DFT results

compound  space group  theory  magnetization M [μB/atom]
cubic ordered Ba0.5Sr0.5TcO3  Fm-3m  HSE06  0.00
orthorhombic SnCaNa5Sb  Pmm2  r²SCAN+rVV10  0.00
cubic IrSn3I3  I4132  r2SCAN  0.00
trigonal HfMoO7Te  P3m1  r2SCAN  0.00
K2SeF6  P-3m1  r2SCAN  0.00
cubic SnPd2Ca  Fm-3m  r2SCAN  0.00
Cd3ZnTe4  I-42m  r²SCAN+rVV10  0.00
tetragonal NbSiSe  P4/nmm  r2SCAN  0.00
monoclinic AgLi2CsPo2  C2/m  r²SCAN+rVV10  0.00
monoclinic lead metavanadate (PbV2O6)  C2/m  r2SCAN  0.00
rhombohedral TcMnF6  R-3  r²SCAN+U  0.25
ThGeS  P4/nmm  r2SCAN  0.00